Calculated properties

According to r²SCAN, SrGa<sub>2</sub>Ge<sub>2</sub> (Pnma, orthorhombic) has a unit cell volume of 458.6 Å³, a number of formula units Z of 4 and a volume per atom of 22.93 Å³. At the r²SCAN level, Y<sub>2</sub>Pt<sub>5</sub>Ga<sub>4</sub> (Fmmm, orthorhombic) shows a unit cell volume (Z = 4) of 810.9 Å³ and a volume per atom of 18.43 Å³. At the r²SCAN level, LiGaO<sub>2</sub> (R3m, rhombohedral) shows a unit cell volume (hexagonal axes) of 129.0 Å³, a number of formula units Z of 3 and a volume per atom of 10.75 Å³. At the r²SCAN level, SrBeO2 (I-42d) shows a unit cell volume of 179.8 Å³ and a number of atoms in the cell of 16. At the r²SCAN level, La3RuIn (Fmmm) shows a unit cell volume (Z = 8) of 1145 Å³. According to PBEsol, HfAgSi2 (P4/nmm) has a unit cell volume of 130.0 Å³ and a number of formula units Z of 2. According to r²SCAN, Sr2N3 (P1) has a unit cell volume (Z = 4) of 326.4 Å³ and a volume per atom of 16.32 Å³. At the r²SCAN level, Sc<sub>2</sub>RhAl (P4/mmm, tetragonal) shows a unit cell volume of 71.40 Å³ and a number of formula units Z of 1. According to HSE06, Cs3RbNa2As2 (P3m1) has a unit cell volume of 325.4 Å³ and a number of atoms in the cell of 8. At the r²SCAN level, A15 Ti<sub>3</sub>Ir (Pm-3n, cubic) shows a unit cell volume (8 atoms) of 126.0 Å³. At the PBEsol level, 3C-Ag shows a unit cell volume (4 atoms) of 66.57 Å³ and a volume per atom of 16.64 Å³. At the RPBE level, Na<sub>2</sub>In<sub>2</sub>GeS<sub>6</sub> (Cc, monoclinic) shows a unit cell volume (44 atoms) of 1249 Å³.